DFT results

According to r²SCAN, FeZn (space group P4/mmm) has a theoretical band gap of 0.0 eV. According to r²SCAN, Ta2Mo2C3 (space group C2/m) has a theoretical band gap of 0.0 eV.